r2SCAN gives Ba3PtAu (Cmmm) an average Bader charge of Ba of 1.10 e, an average Bader charge of Pt of -1.77 e and an average Bader charge of Au of -1.52 e.

r2SCAN predicts that Na₃LiZr₂O₆ (C2/m, No. 12) has an average Bader charge of Na of 0.87 e, an average Bader charge of Li of 0.91 e, an average Bader charge of Zr of 2.59 e and an average Bader charge of O of -1.45 e.

r2SCAN predicts that GdSc(BO₃)₂ (R3̄, No. 148) has an average Bader charge of Gd of 2.28 e, an average Bader charge of Sc of 2.19 e, an average Bader charge of B of 2.42 e and an average Bader charge of O of -1.55 e.

r2SCAN gives ZrPt5Zn4 (P4/mmm) an average Bader charge of Zr of 1.64 e, an average Bader charge of Pt of -0.86 e and an average Bader charge of Zn of 0.67 e.